crystal & space group & method & remark & result \\
\hline
Cd3Zn3S5Se & P3m1, no. 156 & PBEsol & - & cell volume (Z = 1) 269.2 Å³ \\
Mg2ZnIn3 & Cm & r2SCAN & - & cell volume (Z = 2) 267.8 Å³ \\
beta-quartz GeO2 & - & rev-vdW-DF2 & - & cell volume (Z = 3) 150.1 Å³; volume per atom 16.68 Å³ \\
MnPS3 & C2/m, no. 12 & rVV10 & not the ground state & cell volume (Z = 4) 416.5 Å³ \\
wurtzite AlAs & P63mc, no. 186 & HSE06 & - & cell volume (Z = 2) 91.80 Å³; volume per atom 22.95 Å³ \\
cubic ZrO2 & - & PBE0 & - & cell volume (12 atoms) 130.3 Å³; volume per atom 10.86 Å³ \\
Rb2TlRhF6 & Fm-3m, no. 225 & PET-OMat-S+D3(BJ) (machine-learned potential) & - & cell volume (40 atoms) 765.9 Å³; volume per atom 19.15 Å³ \\
Cs7RbAs2I2 & Pm, no. 6 & PBEsol & - & cell volume (12 atoms) 665.1 Å³; volume per atom 55.42 Å³ \\